[PBEsol] trigonal Ti₂SiMoC₄ (space group P3m1): conventional cell volume (Z = 1) = 96.93 Å³, volume per atom = 12.12 Å³